First-principles data

Compound	Symmetry	Theory	Result
Sc4SbSe2	Cmcm, orthorhombic	DFT-r2SCAN	interband ε2 (0.5 eV) 61; interband ε2 (0.75 eV) 37; interband ε2 (1 eV) 23; interband ε2 (1.25 eV) 16; interband ε2 (1.5 eV) 15; interband ε2 (2 eV) 11
HoNi4P2	P42/mnm	DFT-r2SCAN	interband ε2 (0.5 eV) 109; interband ε2 (0.75 eV) 52; interband ε2 (1 eV) 30; interband ε2 (1.25 eV) 24; interband ε2 (1.5 eV) 19; interband ε2 (2 eV) 13
YSc2S3	Immm, orthorhombic	DFT-r2SCAN	interband ε2 (3 eV) 1.4; interband ε2 (5 eV) 4.4
Ti3AuC	Pm-3m	DFT-r2SCAN	interband ε2 (0.5 eV) 12; interband ε2 (0.75 eV) 12; interband ε2 (1 eV) 24; interband ε2 (1.25 eV) 24; interband ε2 (1.5 eV) 18; interband ε2 (2 eV) 31
Pd5Zn2Al	I4/mmm	DFT-r2SCAN	interband ε2 (3 eV) 9.6; interband ε2 (5 eV) 5.5
Sc5NiCu4	P4/mmm	DFT-r2SCAN	interband ε2 (0.5 eV) 74; interband ε2 (0.75 eV) 26; interband ε2 (1 eV) 10; interband ε2 (1.25 eV) 6.1; interband ε2 (1.5 eV) 5.5; interband ε2 (2 eV) 6.1
nickeline (NiAs)	P6_3/mmc, hexagonal	DFT-r2SCAN	interband ε2 (3 eV) 7.0; interband ε2 (5 eV) 9.2
Sc2GaSi	P2_1/m, monoclinic	DFT-r2SCAN	interband ε2 (0.5 eV) 28; interband ε2 (0.75 eV) 31; interband ε2 (1 eV) 19; interband ε2 (1.25 eV) 14; interband ε2 (1.5 eV) 14; interband ε2 (2 eV) 13
In5Ga4Sn2	C2/m, monoclinic	DFT-r2SCAN	interband ε2 (3 eV) 8.2; interband ε2 (5 eV) 1.9
Sr2Pt6BSb	R-3m	DFT-r2SCAN	interband ε2 (3 eV) 8.0; interband ε2 (5 eV) 5.1
BaPd2Bi2	P2_1/m, monoclinic	r2SCAN+rVV10	interband ε2 (3 eV) 9.4; interband ε2 (5 eV) 7.0
PuTe	Fm-3m	r2SCAN+rVV10	interband ε2 (3 eV) 4.9; interband ε2 (5 eV) 7.2
LaPd2SiP	I4mm, tetragonal	DFT-r2SCAN	interband ε2 (0.5 eV) 17; interband ε2 (0.75 eV) 22; interband ε2 (1 eV) 19; interband ε2 (1.25 eV) 16; interband ε2 (1.5 eV) 14; interband ε2 (2 eV) 13
Y2GeSb	Cmcm	r2SCAN+rVV10	interband ε2 (3 eV) 14; interband ε2 (5 eV) 9.1
SrCuSn3	Cmcm, orthorhombic	DFT-r2SCAN	interband ε2 (3 eV) 13; interband ε2 (5 eV) 6.7
Hf2TcIr	Fm-3m, cubic	DFT-r2SCAN	interband ε2 (0.5 eV) 32; interband ε2 (0.75 eV) 23; interband ε2 (1 eV) 20; interband ε2 (1.25 eV) 20; interband ε2 (1.5 eV) 20; interband ε2 (2 eV) 27